## C5H6ClN3O3 (P21/c)
r2SCAN+rVV10 results
hole effective mass at 7° from [10−1]: 4.7 mₑ
m* of holes at 26° from the normal to (100): 14 mₑ
effective mass of holes in the b direction: 29 mₑ

## Ag2HgSiS4 (Pmn21)
r2SCAN meta-GGA results
remark: without LO-TO splitting
highest-frequency Γ mode without LO–TO splitting: 514 cm-1

## Mg1 Ni5 P1 (P4/mmm)
r2SCAN meta-GGA results
ΔEf: -0.30 eV/atom

## aluminum antimonide (AlSb) (F-43m), under 3 GPa
HSE06 hybrid DFT results
calculated lowest direct bandgap: 2.690 eV
experiment: AlSb (F-43m) at ambient pressure: smallest direct gap 2.3 eV (300 K)

## Ti2MoRuN4 (P-6m2)
SevenNet-l3i5 (machine-learned potential) results
V/N: 10.3 Å³ per atom

## Cd2 Hg2 S3 Te1 (Pmmm)
r2SCAN meta-GGA results
ΔEf: -0.31 eV/atom

## Cr1 Mo1 Nb1 W1 (F-43m)
r2SCAN meta-GGA results
Nb 4d partial density of states at the Fermi level per eV per Nb atom: 0.24
W 5d partial density of states at the Fermi level per eV per W atom: 0.31
Mo 4d partial density of states at the Fermi level per eV per Mo atom: 0.48
Cr 3d partial density of states at the Fermi level per eV per Cr atom: 0.92

## strontium tellurate (SrTeO4) (Pbcn), n-type conduction
HSE06 + SOC results
peak τ-scaled power factor σS²/τ at 300 K: 3.0 ×10¹⁰ W/(m K² s)
peak τ-scaled power factor σS²/τ at 600 K: 8.2 ×10¹⁰ W/(m K² s)
peak τ-scaled power factor σS²/τ at 900 K: 14 ×10¹⁰ W/(m K² s)

## HfPdAs (P-62m)
r2SCAN meta-GGA results
Im ε_inter at ħω = 3 eV: 15
Im ε_inter at ħω = 5 eV: 10

## La2Fe2Co15 (R-3m)
r2SCAN meta-GGA results
La atomic magnetic moment μ(La): -0.28 Bohr magnetons
Fe atomic magnetic moment μ(Fe): 2.94 Bohr magnetons

## amorphous Al56Hf44 oxynitride with 5% N
r2SCAN+rVV10 results
remark: a learned potential made the glass
high-frequency relative permittivity (ε∞): 3.70
ε(0): 13.6

## Gd1 Sb2 (Cmce)
r2SCAN+rVV10 results
Sb 5p electron count per atom (filled states): 3.4
EF-referenced center of mass of the occupied Sb 5p partial DOS: -2.52 eV

## Al1 Ir1 Zr2 (P21/m)
r2SCAN meta-GGA results
worst-axis ρ0λ: 23.9 ×10⁻¹⁶ Ω m²

## As4 Ga4 Hg1 Se1 (R3m)
HSE06 hybrid DFT results
net magnetization: 0.00 μ_B/atom

## uklonskovite (NaMg(SO4)F·2H2O)
r2SCAN meta-GGA results
nearest-neighbour H–O distance: 0.98 Å
nearest-neighbour S–O distance: 1.45 Å
nearest-neighbour Mg–F distance: 1.94 Å
nearest-neighbour Na–F distance: 2.26 Å

## Hf1 Pt1 Zr1 (Fmmm)
r2SCAN meta-GGA results
R(450 nm): 51 %
R(550 nm): 56 %
R(633 nm): 59 %
R(650 nm): 59 %

## ScIr3B4 (P63/m), (11-20) surface, ending in half a plane of B over Sc2B2
r2SCAN meta-GGA results
work function: 3.67 eV

## Ga4 Sn1 Zn4 (C2/m)
r2SCAN meta-GGA results
Zn 3d electron count per atom (filled states): 10
EF-referenced center of mass of the occupied Zn 3d partial DOS: -7.75 eV
Ga 4s electron count per atom (filled states): 1.3
EF-referenced center of mass of the occupied Ga 4s partial DOS: -6.19 eV
Ga 4p electron count per atom (filled states): 2.4
EF-referenced center of mass of the occupied Ga 4p partial DOS: -3.93 eV

## Th1 Tl3 (Pm-3m)
r2SCAN with the coupling to phonons results
electronic heat capacity coefficient γel (r2SCAN functional): 7.62 mJ/(mol K²)

## Ag1 In5 S8 (P-42m)
r2SCAN+rVV10 and r2SCAN results
remark: signs depend on the cell's orientation
piezoelectric matrix element d14 (strain-charge form): -16.8 pC/N
piezoelectric matrix element d36 (strain-charge form): -10.4 pC/N

## Ba2 N3 P1 (P-1), n-type conduction
HSE06 + SOC results
thermopower S with 1e+18 carriers/cm³ at 600 K: -634 μV K⁻¹
thermopower S with 1e+19 carriers/cm³ at 600 K: -436 μV K⁻¹
thermopower S with 1e+20 carriers/cm³ at 600 K: -246 μV K⁻¹
thermopower S with 1e+21 carriers/cm³ at 600 K: -95 μV K⁻¹

## As1 Ga1 Ge1 Se1 (P3m1), mobile holes (h⁺)
HSE06 + SOC results
thermopower S with 1e+18 carriers/cm³ at 600 K: 485 μV K⁻¹
thermopower S with 1e+19 carriers/cm³ at 600 K: 291 μV K⁻¹
thermopower S with 1e+20 carriers/cm³ at 600 K: 121 μV K⁻¹

## Al3 Pt1 Ta2 (R-3m)
r2SCAN meta-GGA results
Im ε_inter at ħω = 0.5 eV: 39
Im ε_inter at ħω = 0.75 eV: 25
Im ε_inter at ħω = 1 eV: 27
Im ε_inter at ħω = 1.25 eV: 28
Im ε_inter at ħω = 1.5 eV: 31
Im ε_inter at ħω = 2 eV: 22

## platinum(II) sulfide (PtS) (P42/m), (121) face
RPBE results
remark: on (121), C next to Pt, O to S, at a higher saddle than the lowest, with the bond at 1.90 Å
ETS for CO2 dissociation in RPBE: 1.66 eV

## TmCrB4 (Pbam)
r2SCAN meta-GGA results
remark: 4f moments left out
d(log moment)/d(log volume): 2.23
incompressibility K: 210 GPa

## Bi1 Tl1 (P63/mmc)
DFT-LDA results
net magnetization: 0.00 μ_B/atom

## K2 Mo1 O3 S1 (P-1), fluorine atom occupying a sulfur lattice site (F_S), substitution level 1/4
AM05 results
remark: doubtful: it includes the strain energy of another functional's geometry
energy of substitution: -1.42 eV

## Be1 Hg1 S3 Zn1 (Imm2), arsenic atom occupying a sulfur lattice site (As_S) (next to 2 Be), substitution level 1/15
PBEsol0 results
calculated energy gap between occupied and unoccupied states: 1.417 eV
net spin magnetisation per cell: 1 Bohr magnetons
highest spin moment of any atom: 0.236 Bohr magnetons

## Na3Np3ZrS8 (R-3m)
r2SCAN shifted to the HSE06 gap results
real part of the refractive index at 589 nm with the electric field perpendicular to c: 3.00
c-axis refractive index at 589 nm: 2.31

## CaAgSeF (P4/nmm), electrons
r2SCAN + SOC results
peak τ-scaled power factor σS²/τ at 300 K: 2.2 ×10¹⁰ W/(m K² s)
peak τ-scaled power factor σS²/τ at 600 K: 5.9 ×10¹⁰ W/(m K² s)
peak τ-scaled power factor σS²/τ at 900 K: 10 ×10¹⁰ W/(m K² s)

## Ga4 In1 P5 (I-4m2)
DFT (PBEsol) results
minimum optical phonon frequency ω_min at the Γ point (imaginary modes negative): 61.97 cm-1
average ε∞: 10.86
lattice thermal conductivity at 300 K, averaged over x, y and z: 43.16 W/mK
phonon thermal conductivity perpendicular to the c-axis at 300 K: 50.65 W/mK
average κL at 300 K (isotopically pure): 45.45 W/mK
polarization-averaged long-wavelength refractive index: 3.295

## Nb4 Ta1 W4 (I4/mmm)
r2SCAN meta-GGA results
Ta 5d electron count per atom (filled states): 3.9
EF-referenced center of mass of the occupied Ta 5d partial DOS: -2.18 eV
Nb 4d electron count per atom (filled states): 4.3
EF-referenced center of mass of the occupied Nb 4d partial DOS: -1.95 eV
W 5d electron count per atom (filled states): 4.9
EF-referenced center of mass of the occupied W 5d partial DOS: -2.14 eV